Compound, Space group, Theory, Result
Ti3CN2, I4/mmm, PBEsol, unit-cell volume (Z = 2) 113.9 Å³
CrNi2, I4/mmm, r2SCAN, volume of the unit cell (6 atoms) 67.02 Å³
GaNb6Ge, Pm-3, r2SCAN, unit cell volume (8 atoms) 136.8 Å³
Zn4MgO5, Imm2, PET-MAD-S 1.6 (machine-learned potential), volume of the conventional unit cell 236.0 Å³; number of formula units Z 2
LaAs2O4I, P4/mmm, PBEsol, volume of the conventional unit cell 128.7 Å³; number of formula units Z 1
OsB2, P63/mmc, r2SCAN+rVV10, unit cell volume 54.00 Å³; number of atoms in the cell 6; volume per atom 9.000 Å³
Al2GaPAs2, Imm2, GFN1-xTB (tight binding), unit-cell volume (Z = 2) 264.7 Å³; volume per atom 22.06 Å³
SrMgPd2Zn2, P-3m1, PET-OMat-S (machine-learned potential), unit cell volume 124.0 Å³; number of atoms in the cell 6
SnTi3Mn2O12, Cmmm, r2SCAN+U, unit-cell volume 371.9 Å³; number of atoms in the cell 36; volume per atom 10.33 Å³
NbAs2, C2/m, PBEsol, unit cell volume (Z = 4) 212.5 Å³
InCl, P63/mmc, PET-OMat-S (machine-learned potential), cell volume 164.5 Å³; number of formula units Z 2; volume per atom 41.13 Å³
ordered GaTe0.375Se0.625, Cm, r2SCAN+rVV10, unit-cell volume 855.0 Å³; number of atoms in the cell 32